Computed values

Within DFT-HSE06, V3Si2O8 (space group P21/c) is found to have a calculated direct gap E$_g$^dir of 1.71 eV, a mass density of 3.94 g cm⁻³ and a decomposition energy (negative if stable) of 55 meV per atom. In the lab, InCuS2 (I-42d) shows a band gap of 1.53 eV (chalcopyrite, 300 K) and a density of 4.75 g/cm³ (chalcopyrite). roquesite (InCuS$_2$) was studied in DFT-HSE06, where its calculated direct gap E$_g$^dir equals 1.29 eV, its mass density equals 4.68 g cm⁻³ and its decomposition energy (negative if stable) equals -80 meV per atom. monoclinic RbCsSiOSeS (space group C2/m, monoclinic) was studied in DFT-HSE06, where its calculated direct gap E$_g$^dir equals 4.19 eV and its calculated band gap with SOC equals 4.03 eV. orthorhombic ReAl$_3$O$_8$ (space group Cmmm, orthorhombic) was studied in DFT-HSE06, where its calculated direct gap E$_g$^dir equals 2.16 eV and its calculated band gap with SOC equals 2.06 eV. monoclinic PmCeCl$_5$ (space group P2$_1$/m, monoclinic) was studied in DFT-HSE06 (remark: 4f levels left out), where its calculated direct gap E$_g$^dir equals 1.50 eV. orthorhombic InScS$_3$ (space group Cmc2$_1$, orthorhombic) was studied in HSE06+D3, where its calculated direct gap E$_g$^dir equals 2.75 eV, its mass density equals 3.80 g cm⁻³ and its decomposition energy (negative if stable) equals 50 meV per atom. Within DFT-HSE06, rhombohedral ordered GeTe$_{0.5}$Se$_{0.5}$ (space group R3m, rhombohedral) is found to have a calculated direct gap E$_g$^dir of 1.43 eV, a calculated band gap with SOC of 0.29 eV and a calculated lowest direct bandgap including spin-orbit interaction of 1.34 eV. WMo2S6 (space group P3m1) was studied in DFT-HSE06, where its calculated direct gap E$_g$^dir equals 1.92 eV, its calculated band gap with SOC equals 1.44 eV and its calculated lowest direct bandgap including spin-orbit interaction equals 1.65 eV. Bi2InO4F (space group C2/m) was studied in DFT-HSE06, where its calculated direct gap E$_g$^dir equals 3.45 eV, its calculated band gap with SOC equals 3.16 eV and its calculated lowest direct bandgap including spin-orbit interaction equals 3.22 eV. monoclinic ordered Mg$_{0.5}$Hg$_{0.5}$SO$_4$ (space group C2/m, monoclinic) was studied in DFT-r2SCAN, where its calculated direct gap E$_g$^dir equals 3.49 eV and its calculated band gap with SOC equals 3.29 eV. ScGaHfO5 (space group Cmc21) was studied in DFT-r2SCAN, where its calculated direct gap E$_g$^dir equals 4.74 eV. orthorhombic C$_6$H$_6$CrN$_4$S$_2$ (space group P2$_1$2$_1$2$_1$, orthorhombic) was studied in DFT-HSE06, where its calculated direct gap E$_g$^dir equals 3.08 eV. Within DFT-HSE06, tetragonal MnLiCsSe$_2$ (space group I-4m2, tetragonal) is found to have a calculated direct gap E$_g$^dir of 3.57 eV. Within DFT-HSE06, monoclinic C$_{11}$H$_{13}$NO (space group P2$_1$, monoclinic) is found to have a calculated direct gap E$_g$^dir of 4.93 eV and a calculated band gap with SOC of 4.73 eV. monoclinic ordered Rb$_{0.5}$K$_{0.5}$BiS$_2$ (space group C2, monoclinic) was studied in DFT-HSE06, where its calculated direct gap E$_g$^dir equals 2.40 eV, its calculated band gap with SOC equals 1.86 eV and its calculated lowest direct bandgap including spin-orbit interaction equals 1.86 eV. orthorhombic NbAsPCl$_{13}$ (space group Cmc2$_1$, orthorhombic) was studied in DFT-HSE06, where its calculated direct gap E$_g$^dir equals 3.35 eV and its calculated band gap with SOC equals 3.32 eV. Cs3USe4 (space group P2/c) was studied in r2SCAN+rVV10, where its calculated direct gap E$_g$^dir equals 1.18 eV and its calculated band gap with SOC equals 1.00 eV. MgGa2GeN4 (space group I-42m) was studied in DFT-HSE06, where its calculated direct gap E$_g$^dir equals 3.47 eV. orthorhombic HfNa$_2$S$_3$ (space group Cmcm, orthorhombic) was studied in DFT-HSE06, where its calculated direct gap E$_g$^dir equals 2.19 eV, its mass density equals 3.66 g cm⁻³ and its decomposition energy (negative if stable) equals 128 meV per atom. Within DFT-HSE06, monoclinic CdCu$_2$GeTe$_3$Se (space group Cm, monoclinic) is found to have a calculated direct gap E$_g$^dir of 0.67 eV and a calculated band gap with SOC of 0.49 eV. CuAuS (space group Cmme) was studied in DFT-HSE06, where its calculated direct gap E$_g$^dir equals 2.56 eV and its calculated band gap with SOC equals 2.33 eV. orthorhombic Rb$_2$As$_3$ (space group Fmmm, orthorhombic) was studied in DFT-HSE06, where its calculated direct gap E$_g$^dir equals 0.94 eV. orthorhombic InLaPbTe$_3$ (space group Imm2, orthorhombic) was studied in DFT-HSE06, where its calculated direct gap E$_g$^dir equals 0.94 eV. Sr2NiMoO6 (space group Fm-3m) was studied in r2SCAN+U, where its calculated direct gap E$_g$^dir equals 2.72 eV.